Formula & Space group & Functional & Unit cell volume (Z = 2) [Å³] & Volume per atom [Å³] \\
\hline
Sc4Cu3Au2 & C2/m & r2SCAN & 315.0 & 17.50 \\